monoclinic HfO2 (P21/c), C on O's site next to W on Hf's site; r²SCAN (remark: the host may rearrange around C_O–W_Hf(+7); C_O–W_Hf(+7) may not be converged; C_O–W_Hf(+5) has rearranged away from the named sites; C_O–W_Hf can rearrange into a lower defect); (+7/+5) defect level above the top of the valence band 0.70 eV
defect chalcopyrite zinc gallium telluride, point defect N_Te; r2SCAN+rVV10 with HSE06 band edges (remark: further charges may be stable); acceptor ionization energy (0/-1) 0.17 eV; (0/-1) defect level below the bottom of the conduction band 1.64 eV
In₂Te₃ (indium(III) telluride) (#109), point defect V_Te; DD-RSH-CAM (remark: further charges may be stable); (+2/0) defect level above the top of the valence band 0.57 eV; (+2/0) defect level below the bottom of the conduction band 1.73 eV; (0/-2) defect level above the top of the valence band 1.64 eV; (0/-2) defect level below the bottom of the conduction band 0.67 eV
BaMgO₂ (#129), point defect Hᵢ; HSE06; (+1/-1) defect level above the top of the valence band 3.13 eV; (+1/-1) defect level below the bottom of the conduction band 1.05 eV
lanthanum borogermanate stillwellite (#144), point defect Hᵢ; HSE06 (remark: further charges may be stable); (+1/-1) defect level above the top of the valence band 3.70 eV; (+1/-1) defect level below the bottom of the conduction band 2.39 eV
α-magnesium sulfate, point defect C_O, frac. coords [0, 0.25, 0.06], Wyckoff symbol 8f; r2SCAN with HSE06 band edges; (+2/+1) defect level above the top of the valence band 2.37 eV; (+2/+1) defect level below the bottom of the conduction band 5.42 eV; (+1/0) defect level above the top of the valence band 3.24 eV; donor ionization energy (+1/0) 4.54 eV; (-1/-2) defect level above the top of the valence band 5.86 eV; (-1/-2) defect level below the bottom of the conduction band 1.93 eV
LuNbO4 (P2/c), Lu vacancy; HSE06; (-1/-3) defect level above the top of the valence band 1.49 eV; (-1/-3) defect level below the bottom of the conduction band 3.48 eV
MgZrN₂ (#166), point defect Nᵢ; HSE06 (remark: further charges may be stable); (+3/+2) defect level above the top of the valence band 0.03 eV; (+3/+2) defect level below the bottom of the conduction band 2.01 eV; (+2/+1) defect level above the top of the valence band 0.67 eV; (+2/+1) defect level below the bottom of the conduction band 1.37 eV; (+1/-1) defect level above the top of the valence band 1.26 eV; (+1/-1) defect level below the bottom of the conduction band 0.78 eV
amorphous hafnium-silicon-oxygen (16.7 at.% Hf, 16.7 at.% Si and 66.7 at.% O), point defect S_O, mean across sites; HSE06 (remark: this method failed its lab check; a learned potential made the glass); (+2/+1) defect level above the top of the valence band 2.50 eV; (+2/+1) defect level below the bottom of the conduction band 3.44 eV; (+1/0) defect level above the top of the valence band 1.31 eV; donor ionization energy (+1/0) 4.63 eV; acceptor ionization energy (0/-1) 5.46 eV; (0/-1) defect level below the bottom of the conduction band 0.48 eV
Bi2Ti4O11 (C2/c), O vacancy, site 8f at 0.18 0.26 0.72; r2SCAN with HSE06 band edges (remark: further charges may be stable); (+2/0) defect level above the top of the valence band 2.68 eV; (+2/0) defect level below the bottom of the conduction band 0.91 eV
α-quartz SiO2 (P3221), N on O's site next to P on Si's site; PBE0; (+1/0) defect level above the top of the valence band 2.04 eV
Li₂CdSiS₄ (#31), point defect V_S, Wyckoff position 4b at (0.22, 0.83, 0.88); r2SCAN with HSE06 band edges (remark: further charges may be stable); (+2/+1) defect level above the top of the valence band 1.62 eV; (+2/+1) defect level below the bottom of the conduction band 2.24 eV; (+1/0) defect level above the top of the valence band 1.67 eV; donor ionization energy (+1/0) 2.20 eV; acceptor ionization energy (0/-1) 3.48 eV; (0/-1) defect level below the bottom of the conduction band 0.39 eV
Bi₂Si₃O₉ (#176), point defect F_O, 12i Wyckoff site with reduced coordinates (0.08, 0.66, 0.61); r2SCAN with HSE06 band edges (remark: further charges may be stable); (+1/-1) defect level above the top of the valence band 4.06 eV; (+1/-1) defect level below the bottom of the conduction band 1.02 eV
C (carbon) (#227), N_C–N_C; HSE06; (+1/0) defect level above the top of the valence band 1.23 eV; donor ionization energy (+1/0) 4.07 eV
Ba₂P₂TeO₉ (#2), point defect V_Ba, 2i Wyckoff site with reduced coordinates (0.37, 0.81, 0.42); HSE06 (remark: further charges may be stable); (-1/-2) defect level above the top of the valence band 1.09 eV; (-1/-2) defect level below the bottom of the conduction band 4.07 eV
Lu₃ScO₆ (#148), point defect F_O, frac. coords [0.03, 0.21, 0.4], Wyckoff symbol 18f; r2SCAN with HSE06 band edges; (+1/0) defect level above the top of the valence band 5.11 eV; donor ionization energy (+1/0) 0.85 eV
zinc-blende indium phosphide (#216), Si_In–Sn_In; r²SCAN (remark: at or just beyond a band edge in HSE06); (+2/+1) defect level above the top of the valence band 1.10 eV
orthorhombic magnesium germanium nitride, point defect Li_Mg; r2SCAN with HSE06 band edges (remark: further charges may be stable); acceptor ionization energy (0/-1) 1.03 eV; (0/-1) defect level below the bottom of the conduction band 3.11 eV
Cu2CdGeTe2S2 (C2), Ni on Cu's site; HSE06; (+1/0) defect level above the top of the valence band 0.32 eV; donor ionization energy (+1/0) 0.73 eV
Cu2CdSiS4 (Pmn21), Cu on Si's site; HSE06 (remark: further charges may be stable); acceptor ionization energy (0/-1) 0.43 eV; (0/-1) defect level below the bottom of the conduction band 1.90 eV; (-1/-2) defect level above the top of the valence band 1.17 eV; (-1/-2) defect level below the bottom of the conduction band 1.17 eV; (-2/-3) defect level above the top of the valence band 2.16 eV; (-2/-3) defect level below the bottom of the conduction band 0.17 eV
LiBeP (#129), point defect Beᵢ; r2SCAN with HSE06 band edges (remark: further charges may be stable); (+2/-1) defect level above the top of the valence band 1.38 eV; (+2/-1) defect level below the bottom of the conduction band 0.39 eV
Ba₄TiSb₄ (#137), point defect Nb_Ti; r2SCAN+rVV10 with HSE06 band edges (remark: further charges may be stable); (+1/0) defect level above the top of the valence band 0.88 eV; donor ionization energy (+1/0) 0.20 eV
wolframite-type ScTaO4 (P2/c), O vacancy, site 4g at 0.28 0.39 0.06; DD-RSH-CAM (remark: further charges may be stable); (+2/+1) defect level above the top of the valence band 4.53 eV; (+2/+1) defect level below the bottom of the conduction band 2.54 eV; (+1/0) defect level above the top of the valence band 4.82 eV; donor ionization energy (+1/0) 2.26 eV; acceptor ionization energy (0/-1) 5.97 eV; (0/-1) defect level below the bottom of the conduction band 1.11 eV
Sr3GaN3 (P63/m), Gd on Sr's site; HSE06 (remark: 4f levels left out); (+1/0) defect level above the top of the valence band 1.41 eV; donor ionization energy (+1/0) 0.02 eV